Computed values

PtTiBa2O6 (Fm-3m) | r2SCAN meta-GGA | unit cell volume (40 atoms): 517.6 Å³ | volume per atom: 12.94 Å³